| Formula | Space group | System | Theory | Remark | Result |
|---|---|---|---|---|---|
| monoclinic Na₂CuP₂O₇ | C2/c, #15 | - | DFT-r2SCAN | - | electron DOS effective mass 26 mₑ; conduction band effective density of states Nc at 300 K 3.2e+21 cm^-3; energy of the next same-spin conduction band above the lowest conduction band 2.73 eV; effective mass of holes 26 mₑ; effective hole mass for density of states calculations 16 mₑ; hole effective density of states (Nv) at 300 K 1.7e+21 cm^-3 |
| monoclinic Ba₆Rh₂Au | C2/m, #12 | - | DFT-r2SCAN | - | colour parameter L* 69; a* (CIELAB colour) 3; b* 0.00; CIE 1976 a,b chroma 3 |
| monoclinic Hf₂Ir₂BiSb | Pm, #6 | - | r2SCAN shifted to the HSE06 gap+SOC | - | n(589 nm) at 49° from c 4.37; refractive index n along [010] at λ = 589 nm 4.39; index of refraction at 29° to the a-axis for a wavelength of 589 nm 4.43 |
| Ca3Cu2Al4 | C2/m | - | DFT-r2SCAN | - | elastic constant C44 34.6 GPa; elastic constant C55 16.6 GPa; elastic constant C66 28.7 GPa; elastic constant C15 12.2 GPa; elastic constant C25 -13.3 GPa; elastic constant C35 0.4 GPa |
| tetragonal Ti₃MoC₄ | I4/mmm, #139 | - | DFT-r2SCAN | metallic, and in good metals electrons carry most of the heat | PBEsol Wiedemann-Franz electronic thermal conductivity κel at 300 K 25 W/m·K; K/G 1.34; longitudinal speed of sound 9.90 km s⁻¹; transverse sound velocity 6.05 km s⁻¹; Debye velocity 6.68 km s⁻¹; TD 919 K; amorphous limit of the lattice thermal conductivity 2.6 W/m·K |
| SrNpBr6 | C2/m | - | r2SCAN+rVV10 | - | effective hole mass in the layer plane 7.8 mₑ; effective hole mass for density of states calculations 3.5 mₑ; hole effective density of states (Nv) at 300 K 1.6e+20 cm^-3; spacing between the uppermost valence band and the next one of like spin 0.01 eV; E_VBM − E_VBM(opposite spin) 0.48 eV |
| orthorhombic TaNbGe₂Si₂ | Amm2, #38 | - | mBEEF | - | near-Fermi-level density of states (DOS, window half-width ≈ 0.2 eV) 0.284 states/eV per atom |
| monoclinic C₃H₉ClSi | P2₁/m, #11 | pressurized to 1.5 GPa | HSE06+BSE | - | exciton binding energy (lowest direct state) 1.558 eV; lowest bright exciton energy 6.575 eV; n(589 nm) with excitonic effects 1.737 |